Simulation summary

With PBEsol, we obtain for Y4In2O9 (Cm) a conventional cell volume (30 atoms) of 393.7 Å³.
Calculations on full-Heusler TiRu2Si with PBEsol yield a conventional cell volume (Z = 4) of 209.2 Å³ and a volume per atom of 13.08 Å³.
With PBE, we obtain for Pt5Ni3Ge2Si6 (#6) a conventional cell volume (Z = 1) of 233.0 Å³.
Calculations on Sc4In3Sn (Pmm2) with r2SCAN yield a conventional cell volume of 193.1 Å³ and a number of formula units Z of 1.
Calculations on Y6BiO12 (#148) with SG4 yield a conventional cell volume (hexagonal axes) of 782.3 Å³ and a number of formula units Z of 3.
Calculations on VRhSn (#216) with r2SCAN yield a conventional cell volume of 217.6 Å³, a number of atoms in the cell of 12 and a volume per atom of 18.13 Å³.
Calculations on Ba2Y2O5 (#46) with r2SCAN yield a conventional cell volume of 668.1 Å³ and a number of formula units Z of 4.
With vdW-DF-cx, we obtain for NaSe (C2/m) a conventional cell volume (8 atoms) of 199.7 Å³.
With optB88-vdW, we obtain for BaCaPt3Cu (R3m) a conventional cell volume (hexagonal axes, 18 atoms) of 364.4 Å³ and a volume per atom of 20.24 Å³.
Calculations on La3Co2Si2N3 (#139) with r2SCAN yield a conventional cell volume (20 atoms) of 316.2 Å³.
Calculations on PtSSe (#164) with vdW-DF3-opt2 yield a conventional cell volume (6 atoms) of 116.8 Å³.
With PBEsol, we obtain for MgNb2Ir3 (#123) a conventional cell volume of 92.35 Å³ and a number of formula units Z of 1.
Calculations on TaNb2Cd2 (#139) with PET-MAD-S 1.6 (machine-learned potential) yield a conventional cell volume of 192.4 Å³, a number of atoms in the cell of 10 and a volume per atom of 19.24 Å³.
Calculations on Nb2Mo2O11 (R-3m) with MACE-MPA-0+D3(BJ) (machine-learned potential) yield a conventional cell volume (hexagonal axes, 45 atoms) of 762.5 Å³.
With r2SCAN, we obtain for B5P2AsSb2 (P1) a conventional cell volume of 143.6 Å³ and a number of atoms in the cell of 10.
With rVV10, we obtain for MoReS4 (#187) a conventional cell volume of 111.0 Å³ and a number of atoms in the cell of 6.
Calculations on Pt5Ga3 (Pbam) with r2SCAN yield a conventional cell volume of 238.1 Å³ and a number of atoms in the cell of 16.
With BLYP, we obtain for BaPtSb (#187) a conventional cell volume of 96.73 Å³, a number of atoms in the cell of 3 and a volume per atom of 32.24 Å³.
With r2SCAN, we obtain for Nb2GaC MAX phase (P63/mmc) a conventional cell volume (8 atoms) of 115.5 Å³.
Calculations on K4Na2Li2TeSe3 (Fmm2) with r2SCAN yield a conventional cell volume of 1361 Å³, a number of formula units Z of 4 and a volume per atom of 28.35 Å³.
With vdW-DF3-opt2, we obtain for Ge2Te3 (R-3m) a conventional cell volume (hexagonal axes) of 406.8 Å³, a number of atoms in the cell of 15 and a volume per atom of 27.12 Å³.
With r2SCAN+rVV10, we obtain for SeI2O6 (C2/c) a conventional cell volume (36 atoms) of 601.2 Å³.
Calculations on Cu2CdSi3Se8 (C2) with r2SCAN yield a conventional cell volume (Z = 2) of 670.3 Å³ and a volume per atom of 23.94 Å³.
With PET-OMAD-S (machine-learned potential), we obtain for CdZnO2 (P3m1) a conventional cell volume of 166.3 Å³ and a number of atoms in the cell of 12.
Calculations on LiNb2O5 (#1) with r2SCANh yield a conventional cell volume (Z = 2) of 180.5 Å³.
With r2SCAN, we obtain for Hf4ZrIr5 (#123) a conventional cell volume (10 atoms) of 173.1 Å³.
With GFN1-xTB (tight binding), we obtain for AlGaPAs (#8) a conventional cell volume of 533.0 Å³, a number of atoms in the cell of 24 and a volume per atom of 22.21 Å³.
With r2SCAN, we obtain for tungsten mononitride (#194) a conventional cell volume of 40.76 Å³ and a number of atoms in the cell of 4.
Calculations on TiPoO4 (#36) with r2SCANh yield a conventional cell volume of 301.4 Å³, a number of formula units Z of 4 and a volume per atom of 12.56 Å³.
Calculations on CuAlGe (R-3m) with r2SCAN yield a conventional cell volume (hexagonal axes) of 289.6 Å³ and a number of formula units Z of 6.
Calculations on cubic indium germanate with PBE yield a conventional cell volume of 962.6 Å³ and a number of atoms in the cell of 88.
With PBEsol, we obtain for Rh4ZnGe2 (#123) a conventional cell volume (7 atoms) of 98.94 Å³.